- Au1 O6 Sb2 in #14: r²SCAN average QTAIM charge of Au 1.05 e, average QTAIM charge of Sb 3.05 e, average QTAIM charge of O -1.19 e
- LaCuTeS in P21/c: r²SCAN average QTAIM charge of La 1.82 e, average QTAIM charge of Cu 0.25 e, average QTAIM charge of Te -0.85 e, average QTAIM charge of S -1.22 e
- monazite-type CeAsO4: r2SCAN+U average QTAIM charge of Ce 2.29 e, average QTAIM charge of As 2.82 e, average QTAIM charge of O -1.28 e
- C14H10N8S2 in P-1: r2SCAN+rVV10 average QTAIM charge of C 0.16 e, average QTAIM charge of H 0.08 e, average QTAIM charge of N -0.44 e, average QTAIM charge of S 0.23 e
- La5 Mg1 S8 in #82: r²SCAN average QTAIM charge of La 1.84 e, average QTAIM charge of Mg 1.70 e, average QTAIM charge of S -1.36 e
- Ga1 Ir1 Mg1 in #187: r²SCAN average QTAIM charge of Mg 1.63 e, average QTAIM charge of Ir -1.76 e, average QTAIM charge of Ga 0.13 e
- Ag4 Ga5 Zn2 in #12: r²SCAN average QTAIM charge of Ag -0.17 e, average QTAIM charge of Zn 0.17 e, average QTAIM charge of Ga 0.07 e
- Ag3 Bi2 Ge1 Te6 in #12: r2SCAN+rVV10 average QTAIM charge of Ag 0.22 e, average QTAIM charge of Bi 0.74 e, average QTAIM charge of Ge 0.44 e, average QTAIM charge of Te -0.43 e
- Ti6ZnSb2 in P-62m: r²SCAN average QTAIM charge of Ti 0.98 e, average QTAIM charge of Zn -2.08 e, average QTAIM charge of Sb -1.89 e
- GaCrSnO6 in P42nm: r2SCAN+U average QTAIM charge of Ga 2.05 e, average QTAIM charge of Cr 2.24 e, average QTAIM charge of Sn 2.61 e, average QTAIM charge of O -1.15 e
- Br6 Li2 Na1 Tl3 in #12: r2SCAN+rVV10 average QTAIM charge of Na 0.87 e, average QTAIM charge of Li 0.92 e, average QTAIM charge of Tl 0.65 e, average QTAIM charge of Br -0.78 e
- As1 Ru1 Ta1 in #187: r²SCAN average QTAIM charge of Ta 1.24 e, average QTAIM charge of Ru -0.69 e, average QTAIM charge of As -0.54 e